Simulation summary

crystal	symmetry	system	functional	result	experiment
zinc-blende AlAs	F-43m	-	DFT-LDA	directionally averaged linear coefficient of thermal expansion (CTE) at 300 K 3.761 ×10⁻⁶ K⁻¹; average Grüneisen parameter at 300 K 0.524; heat capacity at constant pressure (300 K) 44.04 J/(mol K); entropy at 298.15 K 54.68 J/(mol K)	linear thermal expansion coefficient 5.2 10⁻⁶/K (300 K), Grüneisen parameter 0.66 (high-temperature value, thermal expansion), heat capacity 45.8 J/(mol K) (298.15 K), standard entropy 60.2 J/(mol K) (cubic, 298 K)
orthorhombic Ca$_{3}$Rh$_{2}$As$_{2}$	No. 57	-	DFT (r2SCAN)	E above hull 0.0 meV/atom; atomization energy per atom 4.31 eV per atom; electronic DOS g(E$_{F}$) 0.25 per eV per atom; band-structure Sommerfeld coefficient γ$_{band}$ 4.06 mJ/(mol K²); ρ$_{calc}$ 5.37 g/cm^3	-
trigonal BaTaSbO$_{6}$	No. 163	-	DFT (r2SCAN)	vibrational entropy S$_{vib}$ at T = 50 K 23.4 J/(mol K); vibrational entropy S$_{vib}$ at T = 100 K 63.9 J/(mol K); vibrational entropy S$_{vib}$ at T = 200 K 136.8 J/(mol K); vibrational entropy S$_{vib}$ at T = 298 K 198.0 J/(mol K); vibrational entropy S$_{vib}$ at T = 600 K 332.1 J/(mol K); vibrational entropy S$_{vib}$ at T = 1000 K 441.0 J/(mol K)	-
cubic ZrNbMn$_{2}$	No. 225	(110)-oriented surface, 6.5 Å thick	PBEsol+DMFT	linear specific heat coefficient γ 61.36 mJ/(mol K²)	-
monoclinic In$_{5}$S$_{7}$	No. 12	-	DFT (r2SCAN)	E above hull 84 meV/atom; atomization energy per atom 3.40 eV per atom; electronic DOS g(E$_{F}$) 0.09 per eV per atom; band-structure Sommerfeld coefficient γ$_{band}$ 2.6 mJ/(mol K²); ρ$_{calc}$ 4.83 g/cm^3	-
orthorhombic Rb$_{2}$Pu$_{2}$F$_{7}$	No. 65	-	DFT (r2SCAN)	E above hull 50 meV/atom; atomization energy per atom 4.85 eV per atom; electronic DOS g(E$_{F}$) 0.59 per eV per atom; band-structure Sommerfeld coefficient γ$_{band}$ 15.3 mJ/(mol K²); ρ$_{calc}$ 6.02 g/cm^3; formation energy E$_{f}$ calculated with spin–orbit coupling (SOC) -3.524 eV per atom	-
orthorhombic aluminum arsenate (AlAsO$_{4}$)	No. 63	-	DFT (PBEsol)	lowest zone-center optical phonon frequency (negative if imaginary) 160.9 cm⁻¹; average ε$_{∞}$ 3.494; directionally averaged linear coefficient of thermal expansion (CTE) at 300 K 8.255 ×10⁻⁶ K⁻¹; average Grüneisen parameter at 300 K 0.960; heat capacity at constant pressure (300 K) 103.02 J/(mol K); entropy at 298.15 K 85.80 J/(mol K)	-
tetragonal La$_{6}$GaSn	No. 123	-	DFT (r2SCAN)	E above hull 47 meV/atom; atomization energy per atom 4.14 eV per atom; electronic DOS g(E$_{F}$) 1.16 per eV per atom; band-structure Sommerfeld coefficient γ$_{band}$ 21.92 mJ/(mol K²); ρ$_{calc}$ 6.79 g/cm^3; formation energy E$_{f}$ calculated with spin–orbit coupling (SOC) -0.431 eV per atom	-
orthorhombic Ag$_{3}$ZnAl$_{4}$	No. 31	-	DFT (r2SCAN)	E above hull 56 meV/atom; atomization energy per atom 3.04 eV per atom; electronic DOS g(E$_{F}$) 0.24 per eV per atom; band-structure Sommerfeld coefficient γ$_{band}$ 4.56 mJ/(mol K²); ρ$_{calc}$ 6.37 g/cm^3	-
tetragonal Fe$_{8}$Si	No. 139	-	PBEsol+DMFT	linear specific heat coefficient γ 61.056 mJ/(mol K²)	-
orthorhombic Li$_{3}$RhH$_{4}$	No. 63	-	DFT (r2SCAN)	vibrational entropy S$_{vib}$ at T = 50 K 7.2 J/(mol K); vibrational entropy S$_{vib}$ at T = 100 K 26.4 J/(mol K); vibrational entropy S$_{vib}$ at T = 200 K 71.2 J/(mol K); vibrational entropy S$_{vib}$ at T = 298 K 110.4 J/(mol K); vibrational entropy S$_{vib}$ at T = 600 K 204.0 J/(mol K); vibrational entropy S$_{vib}$ at T = 1000 K 289.6 J/(mol K)	-
beta-Y2NCl3	C2/m	-	DFT (r2SCAN)	constant-volume heat capacity (Cv, 50 K) 30.0 J/(mol K); constant-volume heat capacity (Cv, 100 K) 78.0 J/(mol K); constant-volume heat capacity (Cv, 200 K) 118.2 J/(mol K); constant-volume heat capacity (Cv, 298 K) 133.2 J/(mol K); constant-volume heat capacity (Cv, 600 K) 145.2 J/(mol K); constant-volume heat capacity (Cv, 1000 K) 148.2 J/(mol K)	-